First-principles data

| crystal | space group | method | result |
|---|---|---|---|
| elpasolite ScNaCs2Cl6 | - | mBEEF | conventional cell volume (40 atoms) 1197 Å³ |
| Ba2Pb2ZrNb3O12 | I4mm | MACE-MPA-0 (machine-learned potential) | cell volume V (40 atoms) 576.6 Å³ |
| lanthanum yttrium aluminum oxide LaYAl2O6 | Imm2, #44 | DFT-PBEsol | unit-cell volume 209.4 Å³; number of atoms in the cell 20 |
| Ba-Cd-Ga-Al compound BaCdGa2Al | I-4m2, #119 | DFT (LDA) | cell volume V 222.1 Å³; number of atoms in the cell 10 |
| Mn3V2O8 | Cmce | r2SCAN+U | volume of the conventional unit cell (Z = 4) 618.8 Å³ |
| K2PbCuI6 | Fm-3m | SevenNet-0 (machine-learned potential) | unit-cell volume (Z = 4) 1711 Å³; volume per atom 42.77 Å³ |
| potassium manganese molybdenum oxide K4MnMo3O12 | P-1, #2 | r2SCAN+U | unit cell volume (Z = 2) 707.6 Å³ |
| WGeSi2O8 | P3m1, #156 | DFT-PBE | unit cell volume (12 atoms) 250.6 Å³; volume per atom 20.88 Å³ |